Simulation summary

orthorhombic RuYB4 (Pbam) by r2SCAN → cell volume V 243.1 Å³, number of atoms in the cell 24, volume per atom 10.13 Å³